When YSc2In2N5 [Cm, #8] ((001) biaxial strain, ε = +3%) is calculated with HSE06, the calculated smallest valence-to-conduction band gap at the same k-point is 2.375 eV.

We ran HSE06 on the (100) Na2AgPO4 surface [I-42m, #121] (9.6 Å thick) and found that its calculated smallest valence-to-conduction band gap at the same k-point is 2.662 eV.

We ran GW (G₀W₀@PBEsol) on In2GaAl2Sb5 [Imm2] and found that its calculated smallest valence-to-conduction band gap at the same k-point is 0.898 eV.

We ran r²SCAN on SrMgSe2 [R-3m] (+1% biaxial strain in the (0001) plane) and found that its calculated smallest valence-to-conduction band gap at the same k-point is 2.886 eV.

As measured, CdS (P63mc) has a band gap of 2.42 eV (hexagonal). When wurtzite cadmium sulfide [P63mc, #186] is calculated with HSE06, the calculated smallest valence-to-conduction band gap at the same k-point is 1.987 eV.

We ran MN15-L on RbCuSe [P-6m2, #187] and found that its calculated smallest valence-to-conduction band gap at the same k-point is 0.491 eV.

Experimentally, ZnGeAs2 (I-42d) has a band gap of 1.16 eV (thermal gap, extrapolated to 0 K, conductivity). When chalcopyrite ZnGeAs2 [I-42d] is calculated with GW (G₀W₀@r2SCAN), the calculated smallest valence-to-conduction band gap at the same k-point is 1.162 eV.

When mercury(II) hexafluorosilicate [R-3, #148] is calculated with PBE0, the calculated smallest valence-to-conduction band gap at the same k-point is 6.348 eV, the VRH shear modulus G is 14.07 GPa, the polycrystalline Young's modulus (Hill) is 34.16 GPa, the second-order elastic constant C11 is 34.95 GPa, the second-order elastic constant C12 is 1.02 GPa and the second-order elastic constant C13 is 18.16 GPa.